{"formula": "Cs₂Cd₂PBi", "sg": "P4mm", "xc": "LDA", "unit cell volume (Z = 1) [Å³]": 185.8, "volume per atom [Å³]": 30.96}
{"formula": "ScMgPd", "sg": "P-62m", "xc": "r²SCAN", "unit cell volume [Å³]": 172.4, "number of atoms in the cell": 9}
{"formula": "NaSrAg2P2", "sg": "P-3m1", "xc": "r²SCAN", "unit cell volume (6 atoms) [Å³]": 132.5, "volume per atom [Å³]": 22.09}
{"formula": "SnGeO₂", "sg": "Cm", "xc": "rev-vdW-DF2", "unit cell volume (16 atoms) [Å³]": 265.9}
{"formula": "wurtzite zinc(II) oxide", "xc": "revTPSS", "unit cell volume [Å³]": 48.24, "number of atoms in the cell": 4}
{"formula": "Ba₃CaCo₂Na₂N₂", "sg": "Fmmm", "xc": "SevenNet-0 (machine-learned potential)", "unit cell volume (40 atoms) [Å³]": 991.9}
{"formula": "NaGaSe₂", "sg": "I4̄2d", "xc": "r²SCAN", "unit cell volume [Å³]": 422.6, "number of formula units Z": 4}
{"formula": "mercury(II) iodide", "sg": "P4₂/mnm", "xc": "r²SCAN+D4", "unit cell volume (6 atoms) [Å³]": 251.4}
{"formula": "Sn₂As₂STe₄", "sg": "P3̄m1", "xc": "r²SCAN+rVV10", "unit cell volume (Z = 1) [Å³]": 252.0}
{"formula": "PtPdGe₂", "sg": "Pmn2₁", "xc": "MACE-MPA-0 (machine-learned potential)", "unit cell volume (Z = 2) [Å³]": 133.1}
{"formula": "GaAl4BAs6", "sg": "P3m1", "xc": "GGA-PBEsol", "unit cell volume (Z = 1) [Å³]": 256.4, "volume per atom [Å³]": 21.37}
{"formula": "CaBe2Ge2-type SmNi₂As₂", "xc": "r²SCAN", "unit cell volume [Å³]": 162.2, "number of atoms in the cell": 10}
{"formula": "In3NP2", "sg": "Imm2", "xc": "GGA-PBEsol", "unit cell volume [Å³]": 259.3, "number of atoms in the cell": 12}
{"formula": "Ta₃WC₄", "sg": "Pmmm", "xc": "r²SCAN", "unit cell volume [Å³]": 87.64, "number of formula units Z": 1}
{"formula": "RuAl₃", "sg": "I4/mmm", "xc": "r²SCAN", "unit cell volume (16 atoms) [Å³]": 226.7}
{"formula": "Sr2STe", "sg": "R-3m", "xc": "r²SCAN", "unit cell volume (hexagonal axes) [Å³]": 389.1, "number of formula units Z": 3}
{"formula": "ZrTiAu₂Al₂", "sg": "C2/m", "xc": "GGA-PBEsol", "unit cell volume (12 atoms) [Å³]": 203.3, "volume per atom [Å³]": 16.94}
{"formula": "In₂Al₃As₅", "sg": "I4̄m2", "xc": "PET-OMAD-S (machine-learned potential)", "unit cell volume [Å³]": 497.8, "number of formula units Z": 2}
{"formula": "Pd₃Ir", "sg": "Pm3̄m", "xc": "GGA-PBE", "unit cell volume (4 atoms) [Å³]": 59.99, "volume per atom [Å³]": 15.00}
{"formula": "V5Pt3", "sg": "P-4m2", "xc": "GGA-PBEsol", "unit cell volume [Å³]": 109.9, "number of atoms in the cell": 8}
{"formula": "zinc(II) sulfide", "sg": "P3m1", "xc": "PET-OMat-S (machine-learned potential)", "unit cell volume (Z = 8) [Å³]": 323.3}
{"formula": "BaCu₂ThSe₄", "sg": "Cm", "xc": "r²SCAN+rVV10", "unit cell volume (Z = 2) [Å³]": 428.3, "volume per atom [Å³]": 26.77}
{"formula": "Zr2InN", "sg": "P63/mmc", "xc": "r²SCAN+rVV10", "unit cell volume (Z = 2) [Å³]": 138.6}
{"formula": "Zr₃S₄", "sg": "Cmmm", "xc": "r²SCAN", "unit cell volume (Z = 2) [Å³]": 275.7}